First-principles data

| Crystal | Space group | Method | Result |
|---|---|---|---|
| C6H14N8NiO2 | P21/c | r²SCAN+rVV10 | n(N 2p) per atom summed over filled states 3.3; DOS-weighted average of E − E_VBM over occupied N 2p states -5.56 eV; n(H 1s) per atom summed over filled states 0.6; DOS-weighted average of E − E_VBM over occupied H 1s states -6.28 eV |
| K3HoSi3O9 | Pmn21, #31 | r2SCAN meta-GGA | n(O 2p) per atom summed over filled states 5.2; DOS-weighted average of E − E_VBM over occupied O 2p states -2.01 eV |
| MnSbO4 | I41md, #109 | r²SCAN+U | n(O 2p) per atom summed over filled states 5.1; barycentre of the filled part of the O 2p band referenced to the Fermi energy -4.00 eV |
| C4H12Cl4S2Zr | Cc, #9 | r²SCAN+rVV10 | n(Zr 4d) per atom summed over filled states 2.4; n(C 2p) per atom summed over filled states 3.4; n(H 1s) per atom summed over filled states 0.6; DOS-weighted average of E − E_VBM over occupied H 1s states -4.58 eV; n(S 3p) per atom summed over filled states 4.1; n(Cl 3p) per atom summed over filled states 5.4 |
| CaFe3O(PO4)3 | P21/m, #11 | r²SCAN+U | n(Fe 3d) per atom summed over filled states 5.6; DOS-weighted average of E − E_VBM over occupied Fe 3d states -5.67 eV; n(P 3p) per atom summed over filled states 1.0; DOS-weighted average of E − E_VBM over occupied P 3p states -5.27 eV; n(O 2p) per atom summed over filled states 5.1; DOS-weighted average of E − E_VBM over occupied O 2p states -3.02 eV |
| Cs2SiTeSe2 | C2/m, #12 | r²SCAN+rVV10 | n(Cs 5p) per atom summed over filled states 6.0; DOS-weighted average of E − E_VBM over occupied Cs 5p states -8.18 eV; n(Si 3p) per atom summed over filled states 2.3; n(Te 5s) per atom summed over filled states 1.8; DOS-weighted average of E − E_VBM over occupied Te 5s states -9.82 eV; n(Te 5p) per atom summed over filled states 4.8 |
| KLi2VS4 | Ama2, #40 | r²SCAN+rVV10 | n(K 3p) per atom summed over filled states 6.0; DOS-weighted average of E − E_VBM over occupied K 3p states -13.22 eV; n(V 3d) per atom summed over filled states 3.8; DOS-weighted average of E − E_VBM over occupied V 3d states -2.48 eV; n(S 3p) per atom summed over filled states 4.8; DOS-weighted average of E − E_VBM over occupied S 3p states -1.97 eV |
| VCoRhZn | P4mm, #99 | r2SCAN meta-GGA | n(Zn 3d) per atom summed over filled states 10; barycentre of the filled part of the Zn 3d band referenced to the Fermi energy -7.31 eV |
| YCuGa | C2/m | r2SCAN meta-GGA | n(Ga 4p) per atom summed over filled states 2.6; barycentre of the filled part of the Ga 4p band referenced to the Fermi energy -2.32 eV |
| BiRe3O12 | R3c, #161 | r2SCAN meta-GGA | n(Bi 6s) per atom summed over filled states 1.8; DOS-weighted average of E − E_VBM over occupied Bi 6s states -7.29 eV; n(Bi 6p) per atom summed over filled states 1.0; DOS-weighted average of E − E_VBM over occupied Bi 6p states -4.39 eV; n(Re 5d) per atom summed over filled states 3.9; DOS-weighted average of E − E_VBM over occupied Re 5d states -4.20 eV |
| InCrS3 | P21/m, #11 | r²SCAN+rVV10 | n(In 5s) per atom summed over filled states 1.0; DOS-weighted average of E − E_VBM over occupied In 5s states -6.22 eV; n(In 5p) per atom summed over filled states 1.5; n(Cr 3d) per atom summed over filled states 4.7; DOS-weighted average of E − E_VBM over occupied Cr 3d states -2.15 eV; n(S 3p) per atom summed over filled states 4.6 |
| CuNO3 (copper(I) nitrate) | R-3c, #167 | r2SCAN meta-GGA | n(Cu 3d) per atom summed over filled states 9.7; DOS-weighted average of E − E_VBM over occupied Cu 3d states -1.06 eV; n(N 2p) per atom summed over filled states 1.9; DOS-weighted average of E − E_VBM over occupied N 2p states -10.26 eV; n(O 2p) per atom summed over filled states 4.3; DOS-weighted average of E − E_VBM over occupied O 2p states -6.04 eV |
| Sr2ScSnO6 | Fm-3m, #225 | r2SCAN meta-GGA | n(O 2p) per atom summed over filled states 5.1; barycentre of the filled part of the O 2p band referenced to the Fermi energy -1.69 eV |
| TiMo2CoP4 | P-3m1 | r2SCAN meta-GGA | n(Ti 3d) per atom summed over filled states 3.1; barycentre of the filled part of the Ti 3d band referenced to the Fermi energy -2.26 eV; n(Mo 4d) per atom summed over filled states 5.4; barycentre of the filled part of the Mo 4d band referenced to the Fermi energy -3.35 eV; n(Co 3d) per atom summed over filled states 8.0; barycentre of the filled part of the Co 3d band referenced to the Fermi energy -2.38 eV |
| SrCaZn4 | F-43m, #216 | r2SCAN meta-GGA | n(Zn 3d) per atom summed over filled states 10; barycentre of the filled part of the Zn 3d band referenced to the Fermi energy -7.25 eV |
| Fe4Ni3Pd | Pmma | r2SCAN meta-GGA | n(Fe 3d) per atom summed over filled states 6.7; barycentre of the filled part of the Fe 3d band referenced to the Fermi energy -3.01 eV; n(Ni 3d) per atom summed over filled states 8.8; barycentre of the filled part of the Ni 3d band referenced to the Fermi energy -2.25 eV; n(Pd 4d) per atom summed over filled states 9.3; barycentre of the filled part of the Pd 4d band referenced to the Fermi energy -3.88 eV |
| Ni2TiGe | P63/mmc | r2SCAN meta-GGA | n(Ge 4p) per atom summed over filled states 3.3; barycentre of the filled part of the Ge 4p band referenced to the Fermi energy -4.23 eV |
| MnPd6Ga3 | P21/m, #11 | r2SCAN meta-GGA | n(Mn 3d) per atom summed over filled states 5.4; barycentre of the filled part of the Mn 3d band referenced to the Fermi energy -3.48 eV; n(Pd 4d) per atom summed over filled states 9.3; barycentre of the filled part of the Pd 4d band referenced to the Fermi energy -3.42 eV; n(Ga 4s) per atom summed over filled states 1.1; barycentre of the filled part of the Ga 4s band referenced to the Fermi energy -7.34 eV |
| YCuAl | P-62m, #189 | r2SCAN meta-GGA | n(Y 4d) per atom summed over filled states 2.2; barycentre of the filled part of the Y 4d band referenced to the Fermi energy -2.10 eV; n(Cu 3d) per atom summed over filled states 9.7; barycentre of the filled part of the Cu 3d band referenced to the Fermi energy -3.45 eV; n(Al 3p) per atom summed over filled states 2.5; barycentre of the filled part of the Al 3p band referenced to the Fermi energy -2.51 eV |
| Ca2ZnAl3 | Cm, #8 | r2SCAN meta-GGA | n(Zn 3d) per atom summed over filled states 10; barycentre of the filled part of the Zn 3d band referenced to the Fermi energy -7.33 eV; n(Al 3p) per atom summed over filled states 2.9; barycentre of the filled part of the Al 3p band referenced to the Fermi energy -2.32 eV |
| In(SH)S | Pmn21, #31 | r2SCAN meta-GGA | n(In 5s) per atom summed over filled states 0.9; DOS-weighted average of E − E_VBM over occupied In 5s states -5.88 eV; n(In 5p) per atom summed over filled states 1.5; n(H 1s) per atom summed over filled states 0.6; DOS-weighted average of E − E_VBM over occupied H 1s states -5.07 eV; n(S 3p) per atom summed over filled states 4.6 |
| Co4PdPt4 | I4/mmm, #139 | r2SCAN meta-GGA | n(Co 3d) per atom summed over filled states 7.6; barycentre of the filled part of the Co 3d band referenced to the Fermi energy -2.91 eV; n(Pd 4d) per atom summed over filled states 9.2; barycentre of the filled part of the Pd 4d band referenced to the Fermi energy -3.27 eV; n(Pt 5d) per atom summed over filled states 9.0; barycentre of the filled part of the Pt 5d band referenced to the Fermi energy -3.63 eV |
| K3CeU3S8 | R-3m, #166 | r²SCAN+rVV10 | n(U 5f) per atom summed over filled states 3.0; barycentre of the filled part of the U 5f band referenced to the Fermi energy -0.82 eV; n(S 3p) per atom summed over filled states 4.7; barycentre of the filled part of the S 3p band referenced to the Fermi energy -3.59 eV |
| ScAg6Al6 | Immm, #71 | r2SCAN meta-GGA | n(Sc 3d) per atom summed over filled states 1.9; barycentre of the filled part of the Sc 3d band referenced to the Fermi energy -1.77 eV; n(Ag 4d) per atom summed over filled states 9.8; barycentre of the filled part of the Ag 4d band referenced to the Fermi energy -5.86 eV; n(Al 3p) per atom summed over filled states 2.6; barycentre of the filled part of the Al 3p band referenced to the Fermi energy -4.20 eV |